BaCaPd2Zn2 [P-3m1] by DFT (r2SCAN) → shear elastic modulus 19.4 GPa, Young's modulus 51.9 GPa, Poisson's ratio (μ) 0.34, crystal density 6.12 g/cm^3, bulk modulus −V(∂P/∂V) 49.3 GPa, universal elastic anisotropy index 0.66
Ca3PtIn3Ge2 [P-62m] by DFT (r2SCAN) → shear elastic modulus 44.8 GPa, Young's modulus 110 GPa, Poisson's ratio (μ) 0.23, crystal density 6.49 g/cm^3, bulk modulus −V(∂P/∂V) 66.5 GPa, universal elastic anisotropy index 0.22
Si2Te [Cmcm] by r²SCAN+D4 → shear elastic modulus 21 GPa, Young's modulus 52 GPa
NbWB2 [Amm2] by DFT (r2SCAN) → shear elastic modulus 208 GPa, Young's modulus 511 GPa, Poisson's ratio (μ) 0.23, crystal density 11.4 g/cm^3, bulk modulus −V(∂P/∂V) 315 GPa, universal elastic anisotropy index 0.14
Li2SnSe2Cl2 [R-3m] by DFT (r2SCAN) → shear elastic modulus 11 GPa, Young's modulus 27 GPa
aluminium antimonate [Cmmm] by DFT (r2SCAN) → shear elastic modulus 135 GPa, Young's modulus 337 GPa, Poisson's ratio (μ) 0.25, crystal density 5.77 g/cm^3, bulk modulus −V(∂P/∂V) 220 GPa, universal elastic anisotropy index 1.1
MgZr3Cu4 [I4/mmm] by DFT (r2SCAN) → shear elastic modulus 30.8 GPa, Young's modulus 84.9 GPa, Poisson's ratio (μ) 0.38, crystal density 6.86 g/cm^3, bulk modulus −V(∂P/∂V) 116 GPa, universal elastic anisotropy index 0.70
CoIn4 [Im-3m] by r²SCAN+rVV10 → shear elastic modulus 33 GPa, Young's modulus 86 GPa